Calculated properties

When Sn7C3 (Imm2) is calculated with PBEsol (remark: without LO-TO splitting), the maximum zone-center phonon frequency (no LO-TO splitting) is 605 cm-1.